Calculated properties

## SnAuPdSb [P3m1, trigonal]
PBEsol results
conventional cell volume: 85.23 Å³
number of atoms in the cell: 4

## InGaAl2P4 [I-42m]
HSE06 results
conventional cell volume (16 atoms): 346.2 Å³
volume per atom: 21.64 Å³

## Cs<sub>2</sub>PdAu<sub>2</sub>C<sub>4</sub>N<sub>4</sub> [P-1, triclinic]
r²SCANh results
conventional cell volume: 296.9 Å³
number of atoms in the cell: 13
volume per atom: 22.84 Å³

## Sn2HgO2Cl2 [C2/m]
rVV10 results
conventional cell volume: 306.2 Å³
number of formula units Z: 2

## PdPtSi2S6 [Cm]
rev-vdW-DF2 results
conventional cell volume (Z = 2): 414.5 Å³
volume per atom: 20.72 Å³

## Al<sub>2</sub>Mo<sub>3</sub>Ti<sub>2</sub>Ta [C2, monoclinic]
PBEsol results
conventional cell volume (Z = 2): 249.1 Å³

## NbInO<sub>3</sub> [R-3, rhombohedral]
r2SCAN results
conventional cell volume (hexagonal axes, Z = 6): 530.7 Å³

## FeNaCs<sub>2</sub>F<sub>6</sub> [Fm-3m, cubic]
PBEsol results
conventional cell volume: 658.5 Å³
number of atoms in the cell: 40
volume per atom: 16.46 Å³